## As2Se3 (010) covered by RhTe (10-11)
r2SCAN+rVV10 results
shortest nearest-neighbor distance across the interface: 2.34 Å

## CaS (100) covered by TbTe (100)
r2SCAN+rVV10 results
shortest nearest-neighbor distance across the interface: 3.09 Å
interface dipole potential: 0.58 eV

## AlInP2 (112) [zincblende (110)] covered by NiSi2 (111)
r2SCAN+rVV10 results
shortest nearest-neighbor distance across the interface: 2.26 Å
interface dipole potential: -0.0354 eV

## NaCl (100) covered by KMgH3 (100)
r2SCAN+rVV10 results
shortest nearest-neighbor distance across the interface: 2.46 Å

## BaCu2S2 (100) covered by YGe (010)
r2SCAN+rVV10 results
shortest nearest-neighbor distance across the interface: 2.33 Å
interface dipole potential: -1.30 eV

## InGaSb2 (112) [zincblende (110)] covered by β-W (110)
r2SCAN+rVV10 results
shortest nearest-neighbor distance across the interface: 2.64 Å
interface dipole potential: 0.305 eV

## P42/mnm MoO2(100) on Fm-3m LiI(100)
r2SCAN+rVV10 results
shortest nearest-neighbor distance across the interface: 1.97 Å
interface dipole potential: 0.08 eV

## SrNiF6 (10-10) covered by Y2Ge2O7 (001)
r2SCAN+rVV10 results
shortest nearest-neighbor distance across the interface: 2.25 Å

## HfS2 (0001) covered by PtIn2 (110)
r2SCAN+rVV10 results
shortest nearest-neighbor distance across the interface: 2.43 Å
interface dipole potential: -0.70 eV

## tetragonal BaTiO3 (100) covered by ZrTe2 (0001)
r2SCAN+rVV10 results
shortest nearest-neighbor distance across the interface: 3.46 Å
interface dipole potential: 1.80 eV

## CaCd2As2 (10-11) covered by NiGe (011)
r2SCAN+rVV10 results
shortest nearest-neighbor distance across the interface: 2.48 Å
interface dipole potential: 1.12 eV

## P4/mmm FePt(101) on R3m MoS2(0001)
r2SCAN+rVV10 results
shortest nearest-neighbor distance across the interface: 2.36 Å
interface dipole potential: 0.07 eV

## Au2O3 (010) covered by TiRu (110)
r2SCAN+rVV10 results
shortest nearest-neighbor distance across the interface: 1.78 Å
interface dipole potential: -1.36 eV

## SrN6 (011) covered by PdCoO2 (01-12)
r2SCAN+rVV10 results
shortest nearest-neighbor distance across the interface: 1.97 Å
interface dipole potential: 0.23 eV

## V2MoO8 (010) covered by Nb4N5 (100)
r2SCAN+rVV10 results
shortest nearest-neighbor distance across the interface: 2.02 Å
interface dipole potential: -3.50 eV

## AlP (110) covered by Co2FeSi (110)
r2SCAN+rVV10 results
shortest nearest-neighbor distance across the interface: 2.28 Å
interface dipole potential: 0.83 eV

## AlP (111)A covered by Hf2S (10-10)
r2SCAN+rVV10 results
shortest nearest-neighbor distance across the interface: 2.30 Å
interface dipole potential: -0.36 eV

## HfS3 (001) covered by fcc Co (110)
r2SCAN+rVV10 results
shortest nearest-neighbor distance across the interface: 2.23 Å
interface dipole potential: -0.35 eV

## P42/mnm MoO2(001) on Ia-3 Lu2O3(100)
r2SCAN+rVV10 results
shortest nearest-neighbor distance across the interface: 1.76 Å
interface dipole potential: 2.31 eV

## P63/mmc Ti(10-10) on P-3m1 BaMg2Sb2(10-11)
r2SCAN+rVV10 results
shortest nearest-neighbor distance across the interface: 2.78 Å
interface dipole potential: 1.20 eV

## BaSb2O6 (10-11) covered by Ta2N (10-10)
r2SCAN+rVV10 results
shortest nearest-neighbor distance across the interface: 1.86 Å
interface dipole potential: -0.11 eV

## AgGaTe2 (101) covered by MgCu2 (110)
r2SCAN+rVV10 results
shortest nearest-neighbor distance across the interface: 2.50 Å
interface dipole potential: -0.26 eV

## AlInP2 (001) [zincblende (100)] covered by CoSn (10-10)
r2SCAN+rVV10 results
shortest nearest-neighbor distance across the interface: 2.21 Å
interface dipole potential: 0.03 eV

## cubic CdSe (110) covered by Ba3SiO5 (112)
r2SCAN+rVV10 results
shortest nearest-neighbor distance across the interface: 2.16 Å
interface dipole potential: -2.43 eV

## Cu2CdGeSe4 (001) covered by Ni3Sn4 (001)
r2SCAN+rVV10 results
shortest nearest-neighbor distance across the interface: 2.43 Å
interface dipole potential: -0.06 eV

## rhombohedral MoS2 (0001) covered by trigonal SiO2 (10-10)
r2SCAN+rVV10 results
shortest nearest-neighbor distance across the interface: 2.61 Å

## Si (100) covered by PtGeSe (010)
r2SCAN+rVV10 results
shortest nearest-neighbor distance across the interface: 2.32 Å
interface dipole potential: 0.322 eV

## BiOCl (001) covered by Au (100)
r2SCAN+rVV10 results
shortest nearest-neighbor distance across the interface: 2.86 Å
interface dipole potential: 0.385 eV

## CaHCl (001) covered by Dy (10-10)
r2SCAN+rVV10 results
shortest nearest-neighbor distance across the interface: 2.86 Å
interface dipole potential: 0.638 eV

## CaCO3 (10-14) covered by YCu5 (10-10)
r2SCAN+rVV10 results
shortest nearest-neighbor distance across the interface: 2.29 Å
interface dipole potential: 0.31 eV

## Cu3VS4 (100) covered by NaCl (100)
r2SCAN+rVV10 results
shortest nearest-neighbor distance across the interface: 2.42 Å

## rhombohedral InSe (0001) covered by ZrC (100)
r2SCAN+rVV10 results
shortest nearest-neighbor distance across the interface: 3.00 Å
interface dipole potential: -0.12 eV